DFT results

BaHf$_{2}$N$_{3}$ [Cmcm] | DFT (r2SCAN) | K$_{0}$ 128 GPa